{"formula": "MgB2C2", "sg": "Pnma", "xc": "DFT-r2SCAN", "volume of the unit cell [Å³]": 145.2, "number of atoms in the cell": 20, "volume per atom [Å³]": 7.260}
{"formula": "TiHf2N3", "sg": "P2/m", "xc": "PET-OMAD-S (machine-learned potential)", "volume of the unit cell [Å³]": 128.8, "number of formula units Z": 2}
{"formula": "PtCaAs2O8", "sg": "C2/m", "xc": "DFT-r2SCAN", "volume of the unit cell (24 atoms) [Å³]": 311.3}
{"formula": "rock salt CsH", "xc": "RPBE", "volume of the unit cell (8 atoms) [Å³]": 295.0}